Simulation summary

formula  symmetry  theory  result
In$_{6}$TeS$_{12}$  R$\bar{3}$, rhombohedral  DFT-PBEsol  unit cell volume (hexagonal axes) 1284 Å³; number of atoms in the cell 57
WMo$_{2}$N$_{3}$  P6$_{3}$/mcm, hexagonal  DFT-r2SCAN  unit cell volume (24 atoms) 241.0 Å³
Ba$_{2}$PtIn$_{3}$  Cm, monoclinic  DFT-r2SCAN  unit cell volume 368.3 Å³; number of atoms in the cell 12
K$_{3}$AlO$_{3}$  C2/m, monoclinic  DFT-r2SCAN  cell volume (Z = 4) 480.2 Å³